CaAg (space group Cmcm); r2SCAN; percent change of axes for 1 percent of volume (a) 0.56; percent change of axes for 1 percent of volume (b) 0.29; percent change of axes for 1 percent of volume (c) 0.15
monoclinic BiSe2 (space group C2/m); r2SCAN+rVV10; hydrostatic bulk modulus 46.9 GPa
LiGa(111)/OsAl2(001); r2SCAN+rVV10; shortest distance across 2.65 Å; interface dipole -0.17 eV
MnIrCuGa (space group F-43m); r2SCAN; unscreened plasma energy of free electrons 4.45 eV; lowest plasmon 16.00 eV; sunlight absorbed by an opaque piece 40 %; daylight through a 10 nm film 16 %; mean interband ε2 from 800 to 2500 nm 33
tetragonal CdSiAs2 (space group I-42d); HSE06; computed band gap with spin-orbit coupling 1.47 eV [measured: band gap = 1.6 eV (chalcopyrite, 298 K)]
trigonal La5YO9 (space group P3m1); r2SCAN+rVV10; computed smallest direct gap 4.207 eV
rhombohedral GeSn9 (space group R3m); GFN1-xTB (tight binding); elastic constant C44 16.50 GPa; Poisson's ratio (Hill average) 0.363; Vickers hardness (empirical estimate) 2.684 GPa; longitudinal speed of sound in a polycrystal 3.804 km/s; transverse speed of sound in a polycrystal 1.763 km/s; elastic Debye temperature 184.1 K
tetragonal YNi2Cu4 (space group I4/mmm); r2SCAN; formation energy -0.14 eV/atom
rutile GeO2, hole carriers; PBEsol on HSE06 bands; highest phonon energy 102 meV
MgZn2Te3 (space group Cc); r2SCAN+rVV10 and r2SCAN (remark: signs depend on the cell's orientation); piezoelectric stress coefficient (e31) 0.01 C/m²; piezoelectric stress coefficient (e32) 0.01 C/m²; piezoelectric stress coefficient (e33) -0.03 C/m²; piezoelectric stress coefficient (e35) 0.00 C/m²
tetragonal Mn2ZrGe2 (space group I4/mmm), (100) face, 3.8 Å thin film; HSE06; work function 4.45 eV
ScCo2IrB (space group P4/mmm); r2SCAN; plasma frequency 2.98 eV; rms Fermi velocity 3.65 ×10⁵ m/s; resistivity times mean free path 20.7 ×10⁻¹⁶ Ω m²; lowest plasma frequency 2.52 eV; highest plasma frequency 3.19 eV; resistivity times mean free path along best axis 18.6 ×10⁻¹⁶ Ω m²
R-3c Cr2O3(01-12) on Cm AlGa3N4(010) [wurtzite (11-20)]; r2SCAN+rVV10 with HSE06 band edges; valence offset (film less substrate) -0.38 eV; conduction offset (film less substrate) 0.44 eV
orthorhombic Cd4Te3Se (space group Pmm2), selenium self-interstitial; r2SCAN+rVV10 with HSE06 band edges; unpaired electrons (charge +1) 1; unpaired electrons (charge 0) 0.00
monoclinic Ag2Al2Se3S (space group C2), cobalt dopant on an aluminum site; r2SCAN with HSE06 band edges (remark: further charges may be stable); zero phonon line (electron capture at charge 0) 1.52 eV; relaxation energy (electron capture at charge 0) 0.15 eV; emission peak if radiative (electron capture at charge 0) 1.38 eV; emission width at 300 K (electron capture at charge 0) 0.21 eV
brown phase BaNd2CuO5; a test of r2SCAN's magnetic order (no splitting calculated); mean altermagnetic splitting in HSE06 0.000 eV
FeCoIn (space group P63/mmc); LDA; density of states within about 0.2 eV of the Fermi level 0.882 states/eV per atom; spin polarisation near the Fermi level -38.39 %; largest spin moment on one atom 2.582 μB
tetragonal PbY2O2 (space group I4/mmm); r2SCAN; width of hyperbolic range 1.96 eV; mean interband ε2 from 800 to 2500 nm 1.1
rhombohedral B6As (space group R-3m), selenium dopant on an arsenic site; r2SCAN with HSE06 band edges (remark: further charges may be stable); unpaired electrons (charge +1) 0.00; unpaired electrons (charge 0) 1
monoclinic Rb2HgCl4 (space group P2_1/m); r2SCAN with spin–orbit coupling; valence spin splitting 0.00 meV; valence spin splitting coefficient α 0.00 eV Å; conduction spin splitting 0.00 meV; conduction spin splitting coefficient α 0.00 eV Å
beta1-Cu3Al (space group Fm-3m), [001] axis strained uniaxially by +1%; PET-OMAD-S (machine-learned potential); lowest optical phonon at the zone centre (negative if imaginary) 151.8 cm⁻¹
rhombohedral MgGa2Se2S2 (space group R-3m), selenium vacancy defect; r2SCAN+rVV10 with HSE06 band edges (remark: further charges may be stable); transition level above valence band (+2/0) 0.74 eV; transition level below conduction band (+2/0) 1.64 eV; transition level above valence band (0/-1) 1.82 eV; transition level below conduction band (0/-1) 0.56 eV; transition level above valence band (-1/-2) 1.94 eV; transition level below conduction band (-1/-2) 0.44 eV
orthorhombic FePb2 (space group Fmmm); BLYP; magnetic moment 0.00 μB/atom
monoclinic HfO2 (space group P21/c), Hf 4f core level, reference: hafnium, in space group 194; r2SCAN; binding energy from the valence band top 14.33 eV; binding energy shift 0.13 eV; initial state part of the shift -1.83 eV; screening part of the shift 1.95 eV